Calculated properties

With r²SCAN, we obtain for PtRhSc2 (No. 123) a Bader volume averaged over Sc sites of 10.1 Å^3, a Bader volume averaged over Rh sites of 23.4 Å^3 and a Bader volume averaged over Pt sites of 25.0 Å^3. With PBEsol+DMFT, we obtain for MnReFe4Al6 (C2/m) a largest lasting magnetic moment of any d shell in the paramagnetic regime of 2.618 μB and a max. d-shell μ_inst of 2.960 μB. With r2SCAN+U, we obtain for Mo2FeKO8 (No. 164) a G of 23.7 GPa, a Young's modulus E of 59.5 GPa, a transverse contraction ratio of 0.26, a crystal density of 3.48 g/cc, a K of 33.6 GPa and a universal elastic anisotropy index of 1.1. Experimentally, Mo2FeKO8 (P-3c1) has a density of 3.36 g/cm³ (directly measured density). Calculations on RhLaSi (No. 198) with r²SCAN yield a volume per atom of 21.8 Å³ per atom.